Cs5AuP2 in P63/mmc, no. 194 by r²SCAN+rVV10 shifted to the HSE06 gap → n(0) 2.55, high-frequency dielectric constant ε∞ 6.52, n(589 nm) 3.05, long-wavelength refractive-index anisotropy 0.446, optical birefringence at 589 nm 0.993, direct absorption edge (α = 1 μm⁻¹) 1.39 eV
rock-salt TbTe(100) grown on cubic TiN(100), fit 2 by r²SCAN+rVV10 → work of interfacial separation 0.610 J/m2, shortest distance across the interface 2.70 Å, contact potential difference V_CPD 0.605 eV
CsC3N3Se3 in C2/c, no. 15 by r²SCAN+rVV10 → isochoric specific heat capacity (298 K) 0.443 kJ/(kg K)
Sr2MgPt3Ge4 in P-4m2, no. 115 by DFT (r2SCAN) → main component Vzz of the EFG tensor at Sr 2.54 ×10²¹ V/m², strontium electric field gradient (EFG) asymmetry parameter 0.47, Sr NQCC (absolute value) 18.7 MHz, position of the highest-frequency peak in the strontium NQR spectrum 3.06 MHz, main component Vzz of the EFG tensor at Mg -0.20 ×10²¹ V/m², magnesium electric field gradient (EFG) asymmetry parameter 0.00
Mg6Ti2NbPb3 in C2/m, no. 12 by DFT (PBEsol) (remark: without LO-TO splitting) → ω_max(Γ) 293 cm-1
Bi2O3 in Pa-3 by hybrid DFT (HSE06) → computed direct gap Eg^dir 3.64 eV; vs expt.: Bi2O3 (β, tetragonal, P-421c): band gap = 2.58 eV
GaAlO3 in Pna21, N on O's site, site 4a at 0.02 0.68 0.06 by hybrid DFT (HSE06) → (+/0) CTL above the VBM 1.23 eV, (+/0) CTL below the CBM 4.05 eV, (0/-) CTL above the VBM 1.95 eV, (0/-) CTL below the CBM 3.33 eV
RbNbOCl4 in C2, no. 5 by hybrid DFT (HSE06) → computed direct gap Eg^dir 3.77 eV, computed band gap including spin-orbit coupling 3.72 eV